Within r2SCAN, Ag2Cu2O3 (I41/amd) is found to have a largest atomic moment of 0.58 μB, a magnetisation of 0.00 T and a lead of parallel spins over the best other order of -43 meV per magnetic atom.

Within r2SCAN, LaFe4Al8 (I4/mmm, No. 139) is found to have a highest phonon frequency of 367 cm-1, a mean phonon frequency of 236 cm-1, a Debye temperature of the mean phonon frequency of 452 K, a widest phonon gap of 0 cm-1, a zero point energy of 43.8 meV/atom and an isochoric specific heat at 298 K of 0.500 J/(g K).

C11H10N2O5 (P-1, No. 2) was studied in r2SCAN+rVV10, where its energy above hull equals 362 meV/atom, its cohesive energy equals 4.96 eV/atom and its density equals 1.60 g/cm³.

Within HSE06, a Cu vacancy (V_Cu) in CuZnGaSe3 (Cm, No. 8) is found to have a transition level above valence band (0/-1) of 0.04 eV and a transition level below conduction band (0/-1) of 1.15 eV.